Calculated properties

compound; space group; theory; result; lab value
KFeSe2; C2/c; r²SCAN; "shear modulus 11 GPa; Young's modulus 30 GPa"; -
monoclinic chromium(III) metaphosphate; Cc; r²SCAN+U; "shear modulus 53.7 GPa; Young's modulus 128 GPa; Poisson ratio 0.19; density 3.04 g/cm³; hydrostatic bulk modulus 66.4 GPa; universal anisotropy index 0.36"; -
tetragonal CoFe3; P4/mmm; r²SCAN; "shear modulus 106 GPa; Young's modulus 270 GPa; Poisson ratio 0.27; density 8.21 g/cm³; hydrostatic bulk modulus 198 GPa; universal anisotropy index 0.39"; -
rhombohedral ordered Hg0.5Zn0.5Se; R3m; r²SCAN+rVV10; "shear modulus 19 GPa; Young's modulus 51 GPa"; -
1T-titanium(IV) selenide; -; r²SCAN+rVV10; "shear modulus 25.2 GPa; Young's modulus 61.6 GPa; Poisson ratio 0.22; density 5.17 g/cm³; hydrostatic bulk modulus 31.2 GPa; universal anisotropy index 2.6"; density 5.26 g/cm³ (hexagonal)
orthorhombic BiCa3O3Cl3; Pnma; r²SCAN; "shear modulus 17.5 GPa; Young's modulus 46.3 GPa; Poisson ratio 0.32; density 4.03 g/cm³; hydrostatic bulk modulus 38.4 GPa; universal anisotropy index 1.5"; -
orthorhombic discandium trisulfide; Fddd; r²SCAN; "shear modulus 42 GPa; Young's modulus 102 GPa"; -
tetragonal Co4ZrHfB4; P4/mmm; r²SCAN; "shear modulus 176 GPa; Young's modulus 428 GPa; Poisson ratio 0.22; density 9.01 g/cm³; hydrostatic bulk modulus 251 GPa; universal anisotropy index 0.31"; -